Compound & Space group & Theory & Magnetic moment [μB per formula unit] \\
\hline
Sc2O2S & P-3m1 & DFT (r2SCAN) & 0.00 \\